DFT results

With HSE06, we obtain for In3Ga3As2Sb4 (C222) a conventional cell volume (Z = 2) of 569.6 Å³ and a volume per atom of 23.73 Å³.
With PBEsol, we obtain for the La-Au-Sn compound LaAuSn (P63mc) a conventional cell volume (Z = 2) of 151.5 Å³.
With PBEsol, we obtain for the Hf-Rh compound HfRh (Pm-3m) a conventional cell volume of 33.55 Å³ and a number of formula units Z of 1.
With CHGNet 0.3.0 (machine-learned potential), we obtain for the Nb-Ag-Co-Ni compound NbAgCo3Ni (R3m) a conventional cell volume (hexagonal axes) of 231.5 Å³ and a number of formula units Z of 3.
With LAK, we obtain for the Ta-W-Mo compound Ta2WMo3 (P4/mmm) a conventional cell volume of 102.0 Å³ and a number of formula units Z of 1.
With r2SCAN, we obtain for scandium molybdenum boride (ScMoB3) (I41/amd) a conventional cell volume of 396.8 Å³, a number of atoms in the cell of 40 and a volume per atom of 9.920 Å³.
With SevenNet-0 (machine-learned potential), we obtain for LaLuInF7 (Amm2) a conventional cell volume (20 atoms) of 370.3 Å³ and a volume per atom of 18.51 Å³.
With r2SCAN, we obtain for barium iridium oxide (Ba3IrO6) (P21/c) a conventional cell volume of 645.6 Å³, a number of atoms in the cell of 40 and a volume per atom of 16.14 Å³.
With r²SCAN+rVV10, we obtain for K2Ge2O3 (R-3m) a conventional cell volume (hexagonal axes) of 377.6 Å³ and a number of formula units Z of 3.
With MACE-MPA-0 (machine-learned potential), we obtain for NaSbO3 (Pm-3m) a conventional cell volume of 62.35 Å³ and a number of formula units Z of 1.
Calculations on silver gallium telluride (AgGaTe2) (Pmn21) with r2SCAN yield a conventional cell volume (8 atoms) of 248.2 Å³.
Calculations on the Ti-Co compound Ti2Co (I4/mcm) with HSE06 yield a conventional cell volume of 175.5 Å³ and a number of atoms in the cell of 12.
With r2SCAN, we obtain for CsCl-type ZrOs a conventional cell volume of 35.06 Å³, a number of atoms in the cell of 2 and a volume per atom of 17.53 Å³.
Calculations on Cd2SeTe (F-43m) with PBEsol yield a conventional cell volume of 1995 Å³ and a number of formula units Z of 16.
Calculations on sodium cobalt fluoride (Na5Co3F12) (P-62m) with r²SCAN+U yield a conventional cell volume of 238.0 Å³ and a number of atoms in the cell of 20.
With PET-OMat-S (machine-learned potential), we obtain for Os2As2TeSe (P-1) a conventional cell volume of 234.5 Å³, a number of formula units Z of 2 and a volume per atom of 19.54 Å³.